Simulation summary

Within PBE+D3, BaB6 (Pm-3m) is found to have a c33 of 402 GPa, a c44 of 111 GPa and a c66 of 111 GPa.
CeO6RhSr2 (P21/c) was studied in DFT-r2SCAN, where its site-resolved magnetic moment (Rh) equals 0.55 μ_B.
Within DFT-r2SCAN, BaTeF6 (Fdd2) is found to have a B0 of 35 GPa.
Within r²SCAN+rVV10, AgBa2Cu3Sb4 (P-4m2) is found to have a B0 of 65 GPa.
Within r²SCAN shifted to the HSE06 gap, N2ThZn (R-3m) is found to have an index of refraction at 589 nm for light polarized perpendicular to the c-axis of 2.49 and a refractive index along the c axis at 589 nm of 2.63.
Within DFT-r2SCAN, Ag2Pt3 (Cm) is found to have a platinum 5d occupation number per atom of 9.0, an EF-referenced center of mass of the occupied Pt 5d partial DOS of -2.87 eV, a silver 4d occupation number per atom of 9.8 and an EF-referenced center of mass of the occupied Ag 4d partial DOS of -4.43 eV.
Zn vacancy in ZnAlON (Pmc21) (in equilibrium with the phases into which the crystal would decompose) was studied in r²SCAN with HSE06 band edges, where its defect formation energy ΔHD,q (q = +4, EF = EV) equals 3.87 eV, its defect formation energy ΔHD,q (q = +3, EF = EV) equals 3.50 eV, its defect formation energy ΔHD,q (q = +1, EF = EV) equals 4.88 eV, its defect formation energy ΔHD,q (q = 0, EF = EV) equals 4.16 eV, its defect formation energy ΔHD,q (q = -1, EF = EV) equals 5.64 eV and its defect formation energy ΔHD,q (q = -2, EF = EV) equals 8.04 eV.
F6WZn (P312) was studied in MACE-MPA-0 (machine-learned potential), where its c44 equals 26.82 GPa, its Poisson's ratio (Voigt–Reuss–Hill average) equals 0.308, its longitudinal wave speed cL in a polycrystal equals 3.587 km/s, its polycrystalline transverse sound velocity equals 1.889 km/s and its elastic-constant Debye temperature TD equals 263.3 K.